Within DFT (r2SCAN), Na2TiMo3N6 [P63/mcm] is found to have a volume of the unit cell (24 atoms) of 238.6 Å³.
TaBiO2Se2 [No. 6] was studied in DFT (PBEsol), where its volume of the unit cell equals 123.3 Å³, its number of formula units Z equals 1 and its volume per atom equals 20.55 Å³.
Within rev-vdW-DF2, Zr2S2TeSe [No. 26] is found to have a volume of the unit cell of 308.3 Å³, a number of formula units Z of 2 and a volume per atom of 25.69 Å³.
Within r2SCAN+rVV10, Zn4Cd3O7 [No. 160] is found to have a volume of the unit cell (hexagonal axes) of 563.2 Å³ and a number of formula units Z of 3.
Within r2SCAN+U, V2Cu5O8 [No. 81] is found to have a volume of the unit cell of 183.3 Å³ and a number of formula units Z of 1.
Within DFT (r2SCAN), AlPt2 [No. 62] is found to have a volume of the unit cell of 175.1 Å³ and a number of formula units Z of 4.
Within DFT (PBEsol), TaZn2 [Fd-3m] is found to have a volume of the unit cell (Z = 8) of 340.9 Å³ and a volume per atom of 14.21 Å³.
Within DFT (r2SCAN), BeGa2Te4 [I-4] is found to have a volume of the unit cell (14 atoms) of 404.4 Å³ and a volume per atom of 28.89 Å³.
Cu4TaTi [No. 71] was studied in DFT (r2SCAN), where its volume of the unit cell equals 158.3 Å³, its number of atoms in the cell equals 12 and its volume per atom equals 13.19 Å³.
K3HF2 [No. 71] was studied in SevenNet-0 (machine-learned potential), where its volume of the unit cell (12 atoms) equals 250.1 Å³ and its volume per atom equals 20.84 Å³.
Within DFT-LDA, NiPtGe2 [No. 31] is found to have a volume of the unit cell (Z = 2) of 116.5 Å³.
Within DFT (r2SCAN), PdAg9 [No. 83] is found to have a volume of the unit cell of 170.3 Å³ and a number of atoms in the cell of 10.
Within DFT (r2SCAN), SrHfP2 [R3m] is found to have a volume of the unit cell (hexagonal axes, 12 atoms) of 276.0 Å³.
Zr4N [No. 65] was studied in DFT-LDA, where its volume of the unit cell (Z = 2) equals 185.4 Å³.
Within BEEF-vdW, In2Al2PAs3 [P-4m2] is found to have a volume of the unit cell of 207.4 Å³, a number of atoms in the cell of 8 and a volume per atom of 25.92 Å³.
Within PBE+U, FeGd2BaSe5 [No. 140] is found to have a volume of the unit cell of 923.4 Å³ and a number of atoms in the cell of 36.
Within DFT (PBEsol), Sn2Ag3Ni3 [No. 6] is found to have a volume of the unit cell of 123.1 Å³, a number of formula units Z of 1 and a volume per atom of 15.39 Å³.
Within DFT (r2SCAN), ScBiSe3 [P21/m] is found to have a volume of the unit cell of 283.4 Å³ and a number of formula units Z of 2.
Within DFT (PBE), In2GaAl3N6 [P3m1] is found to have a volume of the unit cell of 150.6 Å³, a number of formula units Z of 1 and a volume per atom of 12.55 Å³.
ReMnBa2O6 [No. 225] was studied in DFT (PBE), where its volume of the unit cell equals 554.0 Å³ and its number of formula units Z equals 4.
Within DFT (PBE), In4Sb3As [No. 156] is found to have a volume of the unit cell of 278.1 Å³, a number of atoms in the cell of 8 and a volume per atom of 34.76 Å³.
Within SG4, In2CdGeAs4 [No. 121] is found to have a volume of the unit cell (Z = 2) of 424.3 Å³.
Within SCAN, fcc Ca [Fm-3m] is found to have a volume of the unit cell (4 atoms) of 171.3 Å³.
Within r2SCAN+rVV10, WBa3O5Cl2 [No. 38] is found to have a volume of the unit cell (22 atoms) of 456.3 Å³.
Rb2SnTe4 [P21/c] was studied in r2SCAN+rVV10, where its volume of the unit cell equals 1152 Å³ and its number of atoms in the cell equals 28.
Within DFT (r2SCAN), Mg2CdZnS4 [Cm] is found to have a volume of the unit cell of 1077 Å³ and a number of formula units Z of 6.
ZnY3 [No. 123] was studied in MS2, where its volume of the unit cell equals 110.9 Å³ and its number of atoms in the cell equals 4.
Within r2SCAN+rVV10, Ag3LuSb2S6 [No. 148] is found to have a volume of the unit cell (hexagonal axes, 36 atoms) of 925.9 Å³.
Cu [No. 225] was studied in PET-OMat-S (machine-learned potential), where its volume of the unit cell equals 47.13 Å³, its number of atoms in the cell equals 4 and its volume per atom equals 11.78 Å³.
Within DFT (r2SCAN), Al3AgAsPS2 [No. 26] is found to have a volume of the unit cell (16 atoms) of 344.5 Å³ and a volume per atom of 21.53 Å³.
chalcopyrite MgSnAs2 [I-42d] was studied in WC, where its volume of the unit cell (Z = 4) equals 450.2 Å³.
Within DFT (r2SCAN), GaRh4NiFe6 [No. 47] is found to have a volume of the unit cell of 153.8 Å³ and a number of atoms in the cell of 12.